Computed values

compound	space group	theory	number of electrons in occupied 2p states per O atom	barycentre of the filled part of the O 2p band referenced to the valence band edge E_v [eV]
VRuAgO6	C2/c, no. 15	r2SCAN meta-GGA	4.8	-3.69